Simulation summary

formula  space group  method  Curie–Weiss θ [K]
OsCs$_5$O$_6$  C2/m  DFT (r2SCAN)  -3.7
Ni$_2$As$_2$O$_7$  P1  r2SCAN+U  -38
Fe$_2$H$_3$P$_3$O$_9$  P6$_3$/m  r2SCAN+U  -46
Pt$_2$RuV  Pmmn  DFT (r2SCAN)  252
RbCoScCl6  C2  r2SCAN+U+rVV10  -1.1
Co$_2$Fr$_3$Br$_8$  R-3m  DFT (r2SCAN)  -4.4
ReTlKF$_6$  P-31c  DFT (r2SCAN)  -0.71
C$_8$H$_{10}$FeO$_4$  P-1  r2SCAN+rVV10  307
Cu3Cr(PO4)4  Pm  r2SCAN+U  83
SrMnSn  P4/nmm  DFT (r2SCAN)  -1080
Ti3Pd2Zn3  Immm  DFT (r2SCAN)  -34
Sc2CoNiGa  Imm2  DFT (r2SCAN)  -15
VMg$_2$CaF$_8$  Cmmm  r2SCAN+U  -0.45
MoCdTlF$_7$  Cmcm  r2SCAN+U  0.14
MnVO4  Cm  r2SCAN+U  102
Ca$_2$CrO$_7$P  Cm  r2SCAN+U  -0.53